Q: What does HSE06 hybrid DFT give for CsZnF4 (space group C2/c)?
A: The computed smallest valence-to-conduction band separation at the same k-point is 1.85 eV.

Task: estimate the r2SCAN+rVV10 result for HfSe4Br2Cl4 (space group P-1).
Answer: 5d orbital population per Hf atom (occupied states) 2.4, 4p orbital population per Se atom (occupied states) 3.7, 4p orbital population per Br atom (occupied states) 5.4, mean energy of the filled bromine 4p states measured from the valence band edge -1.30 eV, 3p orbital population per Cl atom (occupied states) 5.4 and mean energy of the filled chlorine 3p states measured from the valence band edge -1.63 eV